GaIn2Mg (I-4m2)
functional: DFT-PBEsol
unit cell volume: 176.0 Å³
number of formula units Z: 2

Y4P2Te3 (P-6m2)
functional: DFT (LDA)
unit cell volume (Z = 1): 255.3 Å³